First-principles data

| formula | functional | unit-cell volume (16 atoms) [Å³] |
|---|---|---|
| chalcopyrite AgGaS2 | r2SCAN | 343.8 |